According to PW91, delta-HfN has a unit cell volume (Z = 4) of 93.48 Å³.
According to HSE06, orthorhombic inverse perovskite Sr<sub>3</sub>SiO has a unit cell volume (20 atoms) of 512.0 Å³.
According to r²SCAN, NiAs (space group I4/mmm) has a unit cell volume (8 atoms) of 144.6 Å³.
At the PBEsol level, In<sub>2</sub>Ge (space group P2<sub>1</sub>/m) shows a unit cell volume (78 atoms) of 1963 Å³ and a volume per atom of 25.17 Å³.
At the r²SCAN level, InGaN<sub>2</sub> (space group Pmn2<sub>1</sub>) shows a unit cell volume of 106.7 Å³, a number of atoms in the cell of 8 and a volume per atom of 13.34 Å³.
At the r2SCAN+rVV10 level, Hg<sub>2</sub>SbBr (space group Pmma) shows a unit cell volume (8 atoms) of 256.9 Å³.
At the r²SCAN level, SrAgAl<sub>2</sub>Si (space group Imm2) shows a unit cell volume (Z = 2) of 208.0 Å³.
According to PBE+D3, rock salt MgO has a unit cell volume of 76.53 Å³, a number of atoms in the cell of 8 and a volume per atom of 9.566 Å³.
According to r²SCAN, TiTaNb<sub>2</sub>N<sub>4</sub> (space group P3m1) has a unit cell volume of 82.88 Å³, a number of atoms in the cell of 8 and a volume per atom of 10.36 Å³.
According to PBE, IrPt7Ge2Si6 (space group Pm) has a unit cell volume of 249.7 Å³, a number of atoms in the cell of 16 and a volume per atom of 15.60 Å³.
According to AM05, Heusler Ru2MnSi (space group Fm-3m) has a unit cell volume (Z = 4) of 198.7 Å³.
According to HSE06, MgCdSeS (space group P3m1) has a unit cell volume of 103.2 Å³ and a number of formula units Z of 1.
At the PBE level, Co (space group Fm-3m) (remark: doubtful) shows a unit cell volume (4 atoms) of 41.04 Å³.
At the r2SCAN+D4 level, Li<sub>4</sub>Ge(C<sub>6</sub>H<sub>4</sub>O<sub>2</sub>N)(C<sub>6</sub>H<sub>4</sub>O<sub>3</sub>N)<sub>3</sub>·4H<sub>2</sub>O (space group P1) shows a unit cell volume (Z = 1) of 704.9 Å³.
According to r2SCAN+rVV10, Ca<sub>2</sub>SBr<sub>2</sub> (space group P-3m1) has a unit cell volume of 140.4 Å³, a number of formula units Z of 1 and a volume per atom of 28.09 Å³.
At the r2SCAN+U level, MoO<sub>3</sub> (space group P2<sub>1</sub>2<sub>1</sub>2<sub>1</sub>) shows a unit cell volume of 546.6 Å³, a number of atoms in the cell of 32 and a volume per atom of 17.08 Å³.